Calculated properties

orthorhombic SrSi2O2N2 in Cmc2_1 / DFT (r2SCAN) / crystallographic density Dx: 3.91 g cm⁻³ / ΔE vs. competing phases: 25 meV per atom / cohesion energy: 6.03 eV atom⁻¹; vs expt.: SrSi2O2N2 (P1): density 3.77 g/cm³ (Eu2+-activated phosphor)
Na4RhO4 in I4/m / DFT (r2SCAN) / crystallographic density Dx: 3.63 g cm⁻³ / cohesion energy: 3.72 eV atom⁻¹
tetragonal LaPuSn in I4/mmm / DFT (PBE) / crystallographic density Dx: 8.78 g cm⁻³ / ΔE vs. competing phases: 27 meV per atom / cohesion energy: 4.10 eV atom⁻¹ / DOS at EF: 1.90 per eV per atom
trigonal Eu2CCl2 in P-3m1 / DFT (r2SCAN) / crystallographic density Dx: 5.08 g cm⁻³ / ΔE vs. competing phases: 440 meV per atom / cohesion energy: 4.24 eV atom⁻¹
monoclinic CsTi2Cl7 in P2/c / DFT (PBE) / crystallographic density Dx: 2.77 g cm⁻³ / ΔE vs. competing phases: 22 meV per atom / cohesion energy: 3.88 eV atom⁻¹
monoclinic LiMo3NS5 in Cm / r2SCAN+rVV10 / crystallographic density Dx: 4.80 g cm⁻³ / ΔE vs. competing phases: 29 meV per atom / cohesion energy: 4.96 eV atom⁻¹
CaCu5-type LaCu5 / DFT (PBEsol) / crystallographic density Dx: 8.338 g cm⁻³ / average nearest-neighbor distance: 2.575 angstrom / lattice parameter along the a axis: 5.093 angstrom / lattice constant c: 4.048 angstrom / ⟨d⟩ from the La site to its 18 NNs: 3.149 angstrom; vs expt.: a = 5.18, c = 4.13 Å (D2d)
MgCu2-type BaRh2 / DFT (PBEsol) / crystallographic density Dx: 9.748 g cm⁻³ / lattice parameter along the a axis: 7.762 angstrom / ⟨d⟩ from the Ba site to its 16 NNs: 3.254 angstrom; vs expt.: a = 7.852 Å (C15)
trigonal RbAu3O2 in P-3m1 / DFT (PBE) / crystallographic density Dx: 7.22 g cm⁻³ / cohesion energy: 3.09 eV atom⁻¹
Ba2SiP4 in I-42d / DFT (r2SCAN) / crystallographic density Dx: 3.88 g cm⁻³ / ΔE vs. competing phases: -44 meV per atom / cohesion energy: 4.14 eV atom⁻¹
trigonal Co8H in P-3m1 / DFT (r2SCAN) / crystallographic density Dx: 8.89 g cm⁻³ / cohesion energy: 4.43 eV atom⁻¹ / DOS at EF: 0.59 per eV per atom
CsK4Br5 in Pmma / DFT (r2SCAN) / crystallographic density Dx: 2.51 g cm⁻³ / cohesion energy: 3.00 eV atom⁻¹
tetragonal PbZrTe in P4/nmm / rev-vdW-DF2 / crystallographic density Dx: 9.18 g cm⁻³ / ΔE vs. competing phases: 135 meV per atom / DOS at EF: 0.31 per eV per atom
orthorhombic Sr3Fe2O7 in Cmcm / DFT (r2SCAN) / crystallographic density Dx: 5.48 g cm⁻³ / ΔE vs. competing phases: 0 meV per atom / cohesion energy: 5.31 eV atom⁻¹ / DOS at EF: 0.08 per eV per atom
monoclinic K3Be2F7 in C2 / r2SCAN+rVV10 / crystallographic density Dx: 2.58 g cm⁻³ / ΔE vs. competing phases: 21 meV per atom / cohesion energy: 4.76 eV atom⁻¹
monoclinic Ce2YbHfO6 in P2_1/c / r2SCAN+U / crystallographic density Dx: 8.44 g cm⁻³ / ΔE vs. competing phases: 14 meV per atom